DFT results

Compound & Space group & Functional & Result \\
\hline
NiCoAs & Pnma & r²SCAN & resistivity times mean free path along worst axis 47.8 ×10⁻¹⁶ Ω m² \\
IrRhCo2 & I-4m2 & r²SCAN & resistivity times mean free path along worst axis 7.54 ×10⁻¹⁶ Ω m²; spin polarisation of current -22 % \\